Calculations on orthorhombic Fe$_{3}$Al$_{2}$ (space group Fdd2) (biaxially strained by -2.4% in the (010) plane, cell otherwise fixed) with r²SCAN yield a DOS spin polarization near E$_{F}$ of -36.92 % and a largest atomic spin magnetic moment of 2.386 μ_B.